DFT results

NbBr3F6 [No. 2] was studied in r2SCAN+rVV10, where its effective mass m_n* for electrons 11° away from [111] equals 2.4 m₀, its effective mass m_n* for electrons 10° away from [11−1] equals 4.2 m₀ and its effective mass m_n* for electrons 10° away from [1−10] equals 17 m₀. Within DFT (r2SCAN), PtAs [No. 164] is found to have an atomic volume of 19.4 Å3/atom. Within DFT (r2SCAN), the (311) surface of Ni20GaGe2B6 [Fm-3m] (no spin) is found to have a surface energy of 2.44 J/m2. Within DFT (r2SCAN), YHfP2 [No. 166] is found to have a mean Y Bader volume of 14.6 Å^3, a mean Hf Bader volume of 13.6 Å^3 and a mean P Bader volume of 26.0 Å^3. CeS2 [Pnma] (at 300 K) was studied in DFT (r2SCAN), where its median free path ℓ of the phonons that carry heat equals 23 nm, its κ-weighted median phonon speed equals 2.5 km/s and its median τ of heat-carrying phonons equals 8.7 ps. Within DFT (r2SCAN), ZnScGaO4 [No. 74] (at 600 K) is found to have a frequency ω at which the normalized cumulative κ_L of 100 nm grains reaches 50% of 85 cm⁻¹ and a frequency ω at which the normalized cumulative κ_L of 100 nm grains reaches 90% of 254 cm⁻¹. MnIr2Ga8 [No. 12] was studied in DFT (r2SCAN), where its shear modulus equals 46.8 GPa, its modulus of elasticity equals 120 GPa, its lateral contraction ratio ν equals 0.28, its theoretical density equals 8.47 g/cm^3, its hydrostatic bulk modulus equals 89.5 GPa and its A_U equals 2.6. Rb3Rh2IrSe6 [No. 12] was studied in DFT (r2SCAN), where its mean Bader charge on rubidium atoms equals 0.77 e, its mean Bader charge on rhodium atoms equals 0.35 e, its mean Bader charge on iridium atoms equals 0.27 e and its mean Bader charge on selenium atoms equals -0.54 e. Within DFT (r2SCAN), LiSiBO4 [I-4] is found to have a max. EO coefficient r_ij of 0.45 pm/V, a largest product of the cubed refractive index and the Pockels coefficient of 1.89 pm/V and a maximum n³r/ε with ε along the applied field of 0.28 pm/V. ScMgAgSn [No. 47] was studied in DFT (r2SCAN), where its worst-axis resistivity scaling figure of merit ρ_0 × λ equals 15.5 ×10⁻¹⁶ Ω m². Ta5Ga2C3 [No. 166] was studied in DFT (r2SCAN), where its 5d-projected electron count per Ta site in the occupied bands equals 3.9, its occupied Ta 5d band center relative to the Fermi level equals -3.93 eV, its 4s-projected electron count per Ga site in the occupied bands equals 1.1, its occupied Ga 4s band center relative to the Fermi level equals -6.95 eV, its 4p-projected electron count per Ga site in the occupied bands equals 2.2 and its occupied Ga 4p band center relative to the Fermi level equals -3.61 eV. La2Pd8Sb [No. 38] was studied in DFT (r2SCAN), where its real permittivity ε′ at 633 nm equals -2.7 and its imaginary part of the dielectric function at 633 nm equals 22. Within HSE06 + SOC, holes in K2SrCr2O8 [R-3m] is found to have a maximum power factor divided by relaxation time at room temperature of 9.5 ×10¹⁰ W/(m K² s), a maximum power factor divided by relaxation time at 600 K of 20 ×10¹⁰ W/(m K² s) and a maximum power factor divided by relaxation time at 900 K of 23 ×10¹⁰ W/(m K² s). Ca6Mg5Al2Si11O36 [No. 1] was studied in hybrid DFT (HSE06), where its calculated energy gap including spin-orbit interaction equals 6.88 eV. the P6_3mc CdSe (11-20)/C2/c BiVO4 (010) heterojunction was studied in r2SCAN+rVV10 with HSE06 band edges, where its valence band offset ΔE_v (positive if lower in the substrate) equals 1.38 eV. TiRu3O8 [Immm] was studied in DFT (r2SCAN), where its average linear TEC at T = 100 K equals 1.3 ×10⁻⁶ K⁻¹, its average linear TEC at T = 200 K equals 3.4 ×10⁻⁶ K⁻¹, its average linear TEC at room temperature equals 4.8 ×10⁻⁶ K⁻¹, its average linear TEC at T = 400 K equals 5.5 ×10⁻⁶ K⁻¹, its average linear TEC at T = 500 K equals 6.0 ×10⁻⁶ K⁻¹ and its average linear TEC at T = 700 K equals 6.4 ×10⁻⁶ K⁻¹.